Computed values

Within r2SCAN, Cs2CdS2 (Ibam) is found to have a unit-cell volume (20 atoms) of 705.6 Å³. Cs6Br5Cl (P-62m, #189) was studied in r2SCAN, where its unit cell volume (12 atoms) equals 573.1 Å³ and its volume per atom equals 47.76 Å³. Within r2SCAN+rVV10, Ag5Si2Te7 (Cc, #9) is found to have a unit cell volume of 1667 Å³ and a number of atoms in the cell of 56. Within PBE, PtTe (P-6m2, #187) is found to have a cell volume V (Z = 1) of 46.86 Å³ and a volume per atom of 23.43 Å³. TiNbAu (P4/nmm) was studied in optB86b-vdW, where its unit-cell volume equals 102.8 Å³, its number of atoms in the cell equals 6 and its volume per atom equals 17.14 Å³. TiCrN2 (P4/mmm) was studied in MACE-MPA-0 (machine-learned potential), where its cell volume (4 atoms) equals 35.28 Å³ and its volume per atom equals 8.819 Å³. Within r2SCAN, Ga4Ba3Ge4 (C2/m, #12) is found to have a cell volume V (Z = 2) of 567.4 Å³ and a volume per atom of 25.79 Å³. Within HSE06, Al2GaB2P5 (Cm) is found to have a cell volume V (Z = 2) of 330.5 Å³ and a volume per atom of 16.52 Å³. Within r2SCAN, ordered ZnIn1.5Ga4.5 (Immm, #71) is found to have a conventional cell volume of 543.5 Å³ and a number of atoms in the cell of 28. Pd3Zr3GeSi2 (Imm2, #44) was studied in r2SCAN, where its unit-cell volume equals 339.8 Å³ and its number of formula units Z equals 2. Within optB88-vdW, AlBNAs (P-6m2, #187) is found to have a unit cell volume of 64.81 Å³ and a number of formula units Z of 1. Ni4Y2MgGe3 (P-4m2, #115) was studied in r2SCAN, where its unit-cell volume (Z = 1) equals 161.3 Å³. Al2Cs2TeSe3 (C2/c, #15) was studied in HSEsol, where its cell volume V equals 2097 Å³ and its number of formula units Z equals 8. Within r2SCANh, Sc3InNb4P8O48S4 (P1, #1) is found to have a conventional cell volume of 985.3 Å³ and a number of atoms in the cell of 68. gamma-TiAl (P4/mmm) was studied in LDA, where its cell volume V (2 atoms) equals 30.41 Å³. Ru3FeMg3Sb2TeO20 (Cmm2, #35) was studied in r2SCAN, where its conventional cell volume (Z = 2) equals 649.2 Å³.